Calculations on the copper magnesium indium selenide CuMg2InSe4 (I-42m, tetragonal) with r²SCAN+rVV10 yield a unit-cell volume (16 atoms) of 401.9 Å³ and a volume per atom of 25.12 Å³.

With r²SCAN+rVV10, we obtain for Cs2HgS2 (Pbam) a unit-cell volume (10 atoms) of 362.9 Å³.

With SevenNet-0 (machine-learned potential), we obtain for intermetallic Au3Cu3Ga (P63/m, hexagonal) a volume of the conventional unit cell of 214.2 Å³ and a number of atoms in the cell of 14.

Calculations on face-centered cubic Au with HSE06 hybrid DFT yield a unit cell volume of 70.28 Å³ and a number of atoms in the cell of 4.

With r2SCAN meta-GGA, we obtain for CdSnPAs (R3m, rhombohedral) a conventional cell volume (hexagonal axes, 12 atoms) of 325.9 Å³.

With PET-MAD-S 1.6 (machine-learned potential), we obtain for intermetallic Rh2ZnIn (P4/mmm, tetragonal) a conventional cell volume of 59.42 Å³ and a number of formula units Z of 1.

Calculations on intermetallic V3MoMn4 (Pmmm, orthorhombic) with PET-OMat-S (machine-learned potential) yield a unit-cell volume (Z = 1) of 98.02 Å³.

With PET-MAD-S 1.6 (machine-learned potential), we obtain for Sn2Si2Ge3C (Cmm2, orthorhombic) a conventional cell volume (Z = 2) of 339.7 Å³.